Calculated properties

orthorhombic ZnGa2SnN4 in Pmn2_1, point defect V(N) by a hydrogen-like model (on r²SCAN+rVV10's band mass) (remark: a hydrogen-like estimate) -> defect's donor level by DD-RSH-CAM, below the conduction-band bottom 0.02 eV, distance of the anion vacancy's deepest level from a band edge, by DD-RSH-CAM 0.02 eV